With HSE, we obtain for the complex formed by a vacant silicon site and silicon-site hafnium (Va_Si–Hf_Si) in low quartz (silicon dioxide) (remark: the host may rearrange around Hf_Si–v_Si(-1); Hf_Si–v_Si can rearrange into a lower defect) a (0/-) thermodynamic transition level above the valence band edge of 2.46 eV and a (0/-) thermodynamic transition level below the conduction band edge of 5.32 eV. With r²SCAN with HSE06 band edges, we obtain for a palladium interstitial defect (Pd_i) in beta-gallia (remark: further charges may be stable) a (4+/2+) thermodynamic transition level above the valence band edge of 1.26 eV, a (4+/2+) thermodynamic transition level below the conduction band edge of 2.92 eV, a (2+/+) thermodynamic transition level above the valence band edge of 2.08 eV, a (2+/+) thermodynamic transition level below the conduction band edge of 2.10 eV, a (+/0) thermodynamic transition level above the valence band edge of 2.69 eV and a (+/0) thermodynamic transition level below the conduction band edge of 1.49 eV. With r²SCAN, we obtain for niobium-site germanium (Ge_Nb) in non-crystalline Nb2O5 (mean across sites) (remark: the same calculation in HSE06 failed its lab check; a learned potential made the glass) a (0/-) thermodynamic transition level above the valence band edge of 0.36 eV, a (-/2-) thermodynamic transition level above the valence band edge of 3.17 eV, a (2-/3-) thermodynamic transition level above the valence band edge of 3.03 eV and a (-/3-) thermodynamic transition level above the valence band edge of 3.10 eV. Calculations on a selenium-on-cadmium antisite (Se_Cd) in CdSe (cadmium selenide) [P6_3mc, #186] (2a site at (0, 0, 0)) with HSE yield a (2+/+) thermodynamic transition level above the valence band edge of 0.20 eV, a (2+/+) thermodynamic transition level below the conduction band edge of 1.35 eV, a (+/0) thermodynamic transition level above the valence band edge of 0.51 eV and a (+/0) thermodynamic transition level below the conduction band edge of 1.04 eV. Calculations on germanium-site gallium (Ga_Ge) in high-temperature germanium(IV) sulfide (4e site (0.17, 0.69, 0.78)) with r²SCAN+rVV10 with HSE06 band edges yield a (0/-) thermodynamic transition level above the valence band edge of 1.02 eV and a (0/-) thermodynamic transition level below the conduction band edge of 2.45 eV. Calculations on Cr on In's site in InAlSb2 [P-4m2] with HSE yield a (0/-) thermodynamic transition level above the valence band edge of 0.41 eV, a (0/-) thermodynamic transition level below the conduction band edge of 0.85 eV, a (-/2-) thermodynamic transition level above the valence band edge of 1.25 eV and a (-/2-) thermodynamic transition level below the conduction band edge of 0.01 eV. Calculations on Y on Al's site in amorphous Al2SiO5 (mean over sites) with HSE (remark: this method failed its lab check; a learned potential made the glass; HSE06 spreads holes too much in silica) yield a (+/0) thermodynamic transition level above the valence band edge of 0.53 eV and a (+/0) thermodynamic transition level below the conduction band edge of 5.21 eV. Calculations on a palladium interstitial defect (Pd_i) in HfO2 (hafnium dioxide) [Pca2_1, #29] with HSE (remark: further charges may be stable) yield a (4+/2+) thermodynamic transition level above the valence band edge of 1.10 eV, a (4+/2+) thermodynamic transition level below the conduction band edge of 4.98 eV, a (2+/+) thermodynamic transition level above the valence band edge of 2.46 eV, a (2+/+) thermodynamic transition level below the conduction band edge of 3.62 eV, a (+/0) thermodynamic transition level above the valence band edge of 2.93 eV and a (+/0) thermodynamic transition level below the conduction band edge of 3.16 eV.